First-principles data

monoclinic TiTa2C2 (titanium tantalum carbide) [C2/c] by r2SCAN → unit-cell volume (Z = 4) 253.4 Å³
trigonal intermetallic Mo4Co3Cu3 [P3m1] by PBEsol → unit-cell volume (Z = 1) 129.5 Å³
trigonal Ti6Y2N (titanium yttrium nitride) [P-3m1] by HSE06 → unit-cell volume 169.3 Å³, number of formula units Z 1
orthorhombic CsLiCdTe2 (cesium lithium cadmium telluride) [Cccm] by r2SCAN+rVV10 → unit-cell volume 671.4 Å³, number of atoms in the cell 20
trigonal intermetallic WMoCo8Al2 [P3m1] by PET-OMat-S (machine-learned potential) → unit-cell volume (12 atoms) 143.7 Å³
orthorhombic Pb5STe3Se [Imm2] by PBEsol → unit-cell volume (20 atoms) 616.9 Å³
orthorhombic CsCdPuCl6 (cesium cadmium plutonium chloride) [Imma] by r2SCAN+U → unit-cell volume (36 atoms) 1348 Å³
Mg2ZnCl6 [C2/m] by optB88-vdW → unit-cell volume (18 atoms) 390.1 Å³, volume per atom 21.67 Å³
tetragonal YSc4N5 (yttrium scandium nitride) [I4/m] by PET-OMat-S (machine-learned potential) → unit-cell volume 244.0 Å³, number of formula units Z 2, volume per atom 12.20 Å³
Sc2InN3 [Immm] by MACE-MPA-0 (machine-learned potential) → unit-cell volume 142.7 Å³, number of formula units Z 2, volume per atom 11.89 Å³
orthorhombic Y5Sc5Si6 (yttrium scandium silicide) [Amm2] by r2SCAN → unit-cell volume 705.3 Å³, number of formula units Z 2
hexagonal intermetallic LaPd2Al [P63/mmc] by PBEsol → unit-cell volume 161.1 Å³, number of formula units Z 2
tetragonal Pb2TeS [P4/mmm] by PET-OMat-S (machine-learned potential) → unit-cell volume (4 atoms) 126.2 Å³
cubic intermetallic Mn5Ni2Bi4 [F-43m] by r2SCAN → unit-cell volume 1790 Å³, number of formula units Z 8
rhombohedral Ag3NO3Se [R3c] by MACE-MPA-0 (machine-learned potential) → unit-cell volume (hexagonal axes) 760.6 Å³, number of formula units Z 6
tetragonal Hf4CoP (hafnium cobalt phosphide) [I422] by r2SCAN → unit-cell volume 213.4 Å³, number of atoms in the cell 12
tetragonal LaScO2S [P4mm] by r2SCAN → unit-cell volume (Z = 1) 91.90 Å³
orthorhombic Ca3InAs3 (calcium indium arsenide) [Pnma] by r2SCAN → unit-cell volume 726.3 Å³, number of formula units Z 4
tetragonal GeSiO4 [P-421m] by MACE-MPA-0 (machine-learned potential) → unit-cell volume 106.4 Å³, number of atoms in the cell 12, volume per atom 8.864 Å³
tetragonal nickel [I4/mmm] by EAM (force field) → unit-cell volume 22.32 Å³, number of atoms in the cell 2
orthorhombic nickel monosilicide [Pmmn] by r2SCAN → unit-cell volume (Z = 2) 45.26 Å³
6R-CaGe2 [R-3m] by r2SCAN → unit-cell volume (hexagonal axes) 420.8 Å³, number of formula units Z 6, volume per atom 23.38 Å³
SbB2P3 [Cmcm] by LDA → unit-cell volume (Z = 4) 444.3 Å³
cubic cesium auride [Pm-3m] by PBE+D3(BJ) → unit-cell volume (2 atoms) 76.59 Å³
orthorhombic intermetallic SrCaPb [Pnma] by optB86b-vdW → unit-cell volume 418.3 Å³, number of formula units Z 4
cubic Cs2KAlI6 (cesium potassium aluminum iodide) [Fm-3m] by CHGNet 0.3.0 (machine-learned potential) → unit-cell volume (40 atoms) 1878 Å³, volume per atom 46.96 Å³
monoclinic Cu2Al2TeS3 [C2] by r2SCAN → unit-cell volume 325.8 Å³, number of formula units Z 2
ZrIrPb [P-62m] by PET-MAD-S 1.6 (machine-learned potential) → unit-cell volume 181.0 Å³, number of atoms in the cell 9
hexagonal boron phosphide [P-6m2] by r2SCAN → unit-cell volume 20.76 Å³, number of formula units Z 1
Li2Pt2Sn [P-3m1] by r2SCAN+rVV10 → unit-cell volume (5 atoms) 90.20 Å³, volume per atom 18.04 Å³
Nb2SC MAX phase [P63/mmc] by PBEsol → unit-cell volume 106.8 Å³, number of atoms in the cell 8, volume per atom 13.35 Å³
C5H10CdN4O4S2 [P212121] by PBEsol+D3(BJ) → unit-cell volume 1072 Å³, number of atoms in the cell 104